Calculated properties

We ran r²SCAN on Sr2Pd4AgSb3 (P-4m2) and found that its number of 4d electrons per palladium atom in filled states is 9.4, its occupied Pd 4d band center relative to the Fermi level is -3.11 eV, its number of 4d electrons per silver atom in filled states is 9.9, its occupied Ag 4d band center relative to the Fermi level is -4.65 eV, its number of 5s electrons per antimony atom in filled states is 1.6 and its occupied Sb 5s band center relative to the Fermi level is -9.81 eV. When the vanadium tungsten germanide V<sub>2</sub>WGe<sub>6</sub> (C222) is calculated with r²SCAN, the number of 3d electrons per vanadium atom in filled states is 4.1, the occupied V 3d band center relative to the Fermi level is -1.78 eV, the number of 5d electrons per tungsten atom in filled states is 5.3, the occupied W 5d band center relative to the Fermi level is -2.93 eV, the number of 4s electrons per germanium atom in filled states is 1.4 and the occupied Ge 4s band center relative to the Fermi level is -9.03 eV.